At the r2SCAN level, Mn₅S₆ (space group P3̄1c) shows a conventional cell volume of 388.7 Å³ and a number of atoms in the cell of 22.
At the r2SCAN level, YPt₄In₄ (space group P6₃/mmc) shows a unit cell volume (18 atoms) of 362.5 Å³.